Mn2 S4 Sn1 (Cmmm), calculated at 300 K
functional: r2SCAN
lattice thermal conductivity within one 100 nm grain (a): 1.4 W/(m K)
lattice thermal conductivity within one 100 nm grain (b): 1.6 W/(m K)
lattice thermal conductivity within one 100 nm grain (c): 2.7 W/(m K)

Zn2Mn(PO4)2 (P21/c), at 300 K
functional: r2SCAN+U
lattice thermal conductivity within one 100 nm grain (a): 2.0 W/(m K)
lattice thermal conductivity within one 100 nm grain (b): 1.4 W/(m K)
lattice thermal conductivity within one 100 nm grain (c): 1.9 W/(m K)

Ag3F8 (P21/c), at 300 K
functional: r2SCAN
lattice thermal conductivity within one 100 nm grain (a): 0.82 W/(m K)
lattice thermal conductivity within one 100 nm grain (b): 1.0 W/(m K)
lattice thermal conductivity within one 100 nm grain (c): 1.3 W/(m K)

tin(IV) pyrophosphate (P21/c), calculated at 600 K
functional: r2SCAN
lattice thermal conductivity within one 100 nm grain (a): 1.5 W/(m K)
lattice thermal conductivity within one 100 nm grain (b): 1.4 W/(m K)
lattice thermal conductivity within one 100 nm grain (c): 1.5 W/(m K)

olivine-type Mg2SnS4, calculated at 300 K
functional: r2SCAN
lattice thermal conductivity within one 100 nm grain (a): 1.4 W/(m K)
lattice thermal conductivity within one 100 nm grain (b): 2.1 W/(m K)
lattice thermal conductivity within one 100 nm grain (c): 2.3 W/(m K)

SrTiGe2O7 (C2), at 300 K
functional: r2SCAN
lattice thermal conductivity within one 100 nm grain (a): 2.9 W/(m K)
lattice thermal conductivity within one 100 nm grain (b): 2.1 W/(m K)
lattice thermal conductivity within one 100 nm grain (c): 3.2 W/(m K)

rutile-type cobalt fluoride, calculated at 600 K
functional: r2SCAN+U
lattice thermal conductivity within one 100 nm grain (a): 3.5 W/(m K)
lattice thermal conductivity within one 100 nm grain (b): 3.5 W/(m K)
lattice thermal conductivity within one 100 nm grain (c): 5.6 W/(m K)

orthorhombic LuGaO3, calculated at 300 K
functional: r2SCAN
lattice thermal conductivity within one 100 nm grain (a): 4.0 W/(m K)
lattice thermal conductivity within one 100 nm grain (b): 4.2 W/(m K)
lattice thermal conductivity within one 100 nm grain (c): 4.2 W/(m K)

Bi2 Br1 Er1 O4 (P4/mmm), calculated at 600 K
functional: r2SCAN
lattice thermal conductivity within one 100 nm grain (a): 3.6 W/(m K)
lattice thermal conductivity within one 100 nm grain (b): 3.6 W/(m K)
lattice thermal conductivity within one 100 nm grain (c): 0.60 W/(m K)

zirconium(IV) nitride (R-3m), calculated at 300 K
functional: r2SCAN
lattice thermal conductivity within one 100 nm grain (a): 4.5 W/(m K)
lattice thermal conductivity within one 100 nm grain (b): 4.5 W/(m K)
lattice thermal conductivity within one 100 nm grain (c): 3.2 W/(m K)

Ba2 H6 Pt1 (Cmce), calculated at 300 K
functional: r2SCAN
lattice thermal conductivity within one 100 nm grain (b): 2.1 W/(m K)
lattice thermal conductivity within one 100 nm grain (c): 2.2 W/(m K)

Tl2SiS3 (P-1), at 300 K
functional: r2SCAN+rVV10
lattice thermal conductivity within one 100 nm grain (a): 0.39 W/(m K)
lattice thermal conductivity within one 100 nm grain (b): 0.41 W/(m K)
lattice thermal conductivity within one 100 nm grain (c): 0.44 W/(m K)